Cu2MnO6Pa (No. 1) was studied in hybrid DFT (HSE06), where its calculated minimum vertical gap between the valence and conduction bands equals 3.06 eV and its calculated band gap with SOC equals 2.94 eV.